According to DFT (r2SCAN), TaRh₃Ge₃ (Pnma) has a volume of the unit cell (28 atoms) of 448.3 Å³.